Calculated properties

Task: estimate the DFT (r2SCAN) result for cubic PtIn₆Ge₂O₉ (space group Fm3̄m).
Answer: average linear coefficient of thermal expansion (CTE) at 100 K 5.4 ×10⁻⁶ K⁻¹, average linear coefficient of thermal expansion (CTE) at 200 K 8.3 ×10⁻⁶ K⁻¹, average linear coefficient of thermal expansion (CTE) at 300 K 9.5 ×10⁻⁶ K⁻¹, average linear coefficient of thermal expansion (CTE) at 400 K 10.1 ×10⁻⁶ K⁻¹, average linear coefficient of thermal expansion (CTE) at 500 K 10.4 ×10⁻⁶ K⁻¹ and average linear coefficient of thermal expansion (CTE) at 700 K 10.7 ×10⁻⁶ K⁻¹

Task: estimate the DFT (r2SCAN) result for wurtzite ZnSe (space group P63mc).
Answer: average linear coefficient of thermal expansion (CTE) at 1000 K 8.7 ×10⁻⁶ K⁻¹ and average linear coefficient of thermal expansion (CTE) at 1300 K 8.7 ×10⁻⁶ K⁻¹

Q: What does r2SCAN+rVV10 give for tetragonal ordered InSb₀.₅As₀.₅ (space group P4̄m2)?
A: The average linear coefficient of thermal expansion (CTE) at 1000 K is 5.6 ×10⁻⁶ K⁻¹ and the average linear coefficient of thermal expansion (CTE) at 1300 K is 5.6 ×10⁻⁶ K⁻¹.

Q: What does r2SCAN+U give for LuVO₃ perovskite?
A: The average linear coefficient of thermal expansion (CTE) at 1000 K is 9.2 ×10⁻⁶ K⁻¹ and the average linear coefficient of thermal expansion (CTE) at 1300 K is 9.3 ×10⁻⁶ K⁻¹.

Task: estimate the DFT (r2SCAN) result for cubic In₂O₃.
Answer: average linear coefficient of thermal expansion (CTE) at 1000 K 8.3 ×10⁻⁶ K⁻¹ and average linear coefficient of thermal expansion (CTE) at 1300 K 8.4 ×10⁻⁶ K⁻¹

Q: What does DFT (r2SCAN) give for tetragonal Hf₂Ge (space group I4/mcm)?
A: The average linear coefficient of thermal expansion (CTE) at 1000 K is 8.0 ×10⁻⁶ K⁻¹ and the average linear coefficient of thermal expansion (CTE) at 1300 K is 8.1 ×10⁻⁶ K⁻¹.

Task: estimate the DFT (r2SCAN) result for cubic Mg₂GeO₄ (space group Fd3̄m).
Answer: average linear coefficient of thermal expansion (CTE) at 1000 K 9.5 ×10⁻⁶ K⁻¹ and average linear coefficient of thermal expansion (CTE) at 1300 K 9.6 ×10⁻⁶ K⁻¹

Task: estimate the r2SCAN+U result for rhombohedral LaCrO₃ (space group R3̄c).
Answer: average linear coefficient of thermal expansion (CTE) at 100 K 3.7 ×10⁻⁶ K⁻¹, average linear coefficient of thermal expansion (CTE) at 200 K 6.3 ×10⁻⁶ K⁻¹, average linear coefficient of thermal expansion (CTE) at 300 K 7.7 ×10⁻⁶ K⁻¹, average linear coefficient of thermal expansion (CTE) at 400 K 8.4 ×10⁻⁶ K⁻¹, average linear coefficient of thermal expansion (CTE) at 500 K 8.9 ×10⁻⁶ K⁻¹ and average linear coefficient of thermal expansion (CTE) at 700 K 9.3 ×10⁻⁶ K⁻¹
In experiments on it, the linear thermal expansion coefficient is 9.5 10⁻⁶/K (rhombohedral, ceramic, above the 240-290 C phase transition).

Q: What does DFT (r2SCAN) give for C49-TiSi₂?
A: The average linear coefficient of thermal expansion (CTE) at 1000 K is 11.1 ×10⁻⁶ K⁻¹ and the average linear coefficient of thermal expansion (CTE) at 1300 K is 11.2 ×10⁻⁶ K⁻¹.

Task: estimate the r2SCAN+rVV10 result for cubic ordered In₀.₈₇₅Ga₀.₁₂₅P (space group F4̄3m).
Answer: average linear coefficient of thermal expansion (CTE) at 100 K 1.1 ×10⁻⁶ K⁻¹, average linear coefficient of thermal expansion (CTE) at 200 K 3.7 ×10⁻⁶ K⁻¹, average linear coefficient of thermal expansion (CTE) at 300 K 4.6 ×10⁻⁶ K⁻¹, average linear coefficient of thermal expansion (CTE) at 400 K 5.0 ×10⁻⁶ K⁻¹, average linear coefficient of thermal expansion (CTE) at 500 K 5.2 ×10⁻⁶ K⁻¹ and average linear coefficient of thermal expansion (CTE) at 700 K 5.4 ×10⁻⁶ K⁻¹

Task: estimate the DFT (r2SCAN) result for wurtzite-derived Mg₂PN₃.
Answer: average linear coefficient of thermal expansion (CTE) at 100 K 1.0 ×10⁻⁶ K⁻¹, average linear coefficient of thermal expansion (CTE) at 200 K 3.4 ×10⁻⁶ K⁻¹, average linear coefficient of thermal expansion (CTE) at 300 K 5.0 ×10⁻⁶ K⁻¹, average linear coefficient of thermal expansion (CTE) at 400 K 6.0 ×10⁻⁶ K⁻¹, average linear coefficient of thermal expansion (CTE) at 500 K 6.6 ×10⁻⁶ K⁻¹ and average linear coefficient of thermal expansion (CTE) at 700 K 7.2 ×10⁻⁶ K⁻¹

Task: estimate the r2SCAN+rVV10 result for 2H-NbSe₂.
Answer: average linear coefficient of thermal expansion (CTE) at 1000 K 7.0 ×10⁻⁶ K⁻¹ and average linear coefficient of thermal expansion (CTE) at 1300 K 6.3 ×10⁻⁶ K⁻¹